Calculated properties

[HSE06 with spin–orbit coupling] Ba3SiO5 (tribarium silicate) (#215), holes in the valence band: maximum PF/τ at 300 K = 69 ×10¹⁰ W/(m K² s), maximum PF/τ at 600 K = 110 ×10¹⁰ W/(m K² s), maximum PF/τ at 900 K = 130 ×10¹⁰ W/(m K² s)
[HSE06 with spin–orbit coupling] Cu2SiS3 (#44), conduction electrons: maximum PF/τ at 300 K = 11 ×10¹⁰ W/(m K² s), maximum PF/τ at 600 K = 32 ×10¹⁰ W/(m K² s), maximum PF/τ at 900 K = 58 ×10¹⁰ W/(m K² s)
[r2SCAN with spin–orbit coupling] Pd3P2Se6S2 (#164), holes in the valence band (remark: The undoped crystal's own electrons and holes change the coefficient by 10 μV/K or more up to 10¹⁸ per cm³ at 900 K, and the second set's often at heavier doping and lower temperature too. Those values hang on the gap, and on giving electrons and holes the same relaxation time. r2SCAN usually makes a gap too narrow. HSE06 gives these bands a gap of 2.07 eV): peak relaxation-time-normalized power factor at 300 K with S at least 100 μV K⁻¹ in absolute value = 6.2 ×10¹⁰ W/(m K² s)
[r2SCAN with spin–orbit coupling] Ag(C4H4N2)(NO2) (#15), conduction electrons: peak relaxation-time-normalized power factor at 300 K with S at least 100 μV K⁻¹ in absolute value = 4.8 ×10¹⁰ W/(m K² s)
[r2SCAN with spin–orbit coupling] K3AlO3 (C2/m), electrons: maximum PF/τ at 300 K = 2.8 ×10¹⁰ W/(m K² s), maximum PF/τ at 600 K = 7.8 ×10¹⁰ W/(m K² s), maximum PF/τ at 900 K = 14 ×10¹⁰ W/(m K² s)
[HSE06 with spin–orbit coupling] Sr3Sn2O7 (I4/mmm), holes: maximum PF/τ at 300 K = 8.3 ×10¹⁰ W/(m K² s), maximum PF/τ at 600 K = 21 ×10¹⁰ W/(m K² s), maximum PF/τ at 900 K = 31 ×10¹⁰ W/(m K² s)